Computed values

Formula	Space group	Functional	Result
Sc2Ir3PtSi4	P-4m2	DFT (r2SCAN)	states at the Fermi level per eV per atom of its element (Sc 3d) 0.59; states at the Fermi level per eV per atom of its element (Ir 5d) 0.25; states at the Fermi level per eV per atom of its element (Pt 5d) 0.11; states at the Fermi level per eV per atom of its element (Si 3p) 0.21
NbCrSi	P-62m	DFT (r2SCAN)	states at the Fermi level per eV per atom of its element (Nb 4d) 0.61; states at the Fermi level per eV per atom of its element (Cr 3d) 0.66; states at the Fermi level per eV per atom of its element (Si 3p) 0.10
CuAu8Sn2	Immm	DFT (r2SCAN)	states at the Fermi level per eV per atom of its element (Cu 3d) 0.10; states at the Fermi level per eV per atom of its element (Au 5d) 0.088; states at the Fermi level per eV per atom of its element (Sn 5s) 0.12; states at the Fermi level per eV per atom of its element (Sn 5p) 0.46
SrPt2As2	P21/c	DFT (r2SCAN)	states at the Fermi level per eV per atom of its element (Sr 4d) 0.38; states at the Fermi level per eV per atom of its element (Pt 5d) 0.45; states at the Fermi level per eV per atom of its element (As 4s) 0.069; states at the Fermi level per eV per atom of its element (As 4p) 0.56
FePd12Al3	P4/mmm	DFT (r2SCAN)	states at the Fermi level per eV per atom of its element (Fe 3d) 0.47; states at the Fermi level per eV per atom of its element (Pd 4d) 0.72; states at the Fermi level per eV per atom of its element (Al 3p) 0.13
MgMn4Pd15	P4/mmm	DFT (r2SCAN)	states at the Fermi level per eV per atom of its element (Mn 3d) 0.20; states at the Fermi level per eV per atom of its element (Pd 4d) 0.87
NaPu2F6	I4/mmm	r2SCAN+U	states at the Fermi level per eV per atom of its element (Pu 6d) 0.041; states at the Fermi level per eV per atom of its element (Pu 5f) 2.73; states at the Fermi level per eV per atom of its element (F 2p) 0.017
Ta2Nb3Mo	Cmmm	DFT (r2SCAN)	states at the Fermi level per eV per atom of its element (Ta 5d) 1.14; states at the Fermi level per eV per atom of its element (Nb 4d) 0.99; states at the Fermi level per eV per atom of its element (Mo 4d) 0.81
YAu2Si2	P4/nmm	DFT (r2SCAN)	states at the Fermi level per eV per atom of its element (Y 4d) 0.43; states at the Fermi level per eV per atom of its element (Au 5d) 0.098; states at the Fermi level per eV per atom of its element (Si 3p) 0.27
YCo2NiB	P4/mmm	DFT (r2SCAN)	states at the Fermi level per eV per atom of its element (Y 4d) 0.067; states at the Fermi level per eV per atom of its element (Co 3d) 0.21; states at the Fermi level per eV per atom of its element (Ni 3d) 0.11; states at the Fermi level per eV per atom of its element (B 2p) 0.058
CaLa3Bi2	P-4m2	r2SCAN+rVV10	states at the Fermi level per eV per atom of its element (Ca 3d) 0.29; states at the Fermi level per eV per atom of its element (La 5d) 0.71; states at the Fermi level per eV per atom of its element (La 4f) 0.067; states at the Fermi level per eV per atom of its element (Bi 6s) 0.006; states at the Fermi level per eV per atom of its element (Bi 6p) 0.074
Sc6Pd5Ge	P2/m	DFT (r2SCAN)	states at the Fermi level per eV per atom of its element (Sc 3d) 0.63; states at the Fermi level per eV per atom of its element (Pd 4d) 0.20; states at the Fermi level per eV per atom of its element (Ge 4s) 0.025; states at the Fermi level per eV per atom of its element (Ge 4p) 0.41
YAl	Cmcm	DFT (r2SCAN)	states at the Fermi level per eV per atom of its element (Y 4d) 0.77; states at the Fermi level per eV per atom of its element (Al 3p) 0.23
Sc2Mn4Zn3C3	C2/c	DFT (r2SCAN)	states at the Fermi level per eV per atom of its element (Sc 3d) 0.70; states at the Fermi level per eV per atom of its element (Mn 3d) 1.04; states at the Fermi level per eV per atom of its element (Zn 3d) 0.015; states at the Fermi level per eV per atom of its element (C 2p) 0.18
Ca2PtGa3	Cm	DFT (r2SCAN)	states at the Fermi level per eV per atom of its element (Ca 3d) 0.27; states at the Fermi level per eV per atom of its element (Pt 5d) 0.19; states at the Fermi level per eV per atom of its element (Ga 4s) 0.036; states at the Fermi level per eV per atom of its element (Ga 4p) 0.29
Fe2IrPd2Pt2	C2/m	DFT (r2SCAN)	states at the Fermi level per eV per atom of its element (Fe 3d) 0.63; states at the Fermi level per eV per atom of its element (Ir 5d) 0.75; states at the Fermi level per eV per atom of its element (Pd 4d) 0.41; states at the Fermi level per eV per atom of its element (Pt 5d) 0.59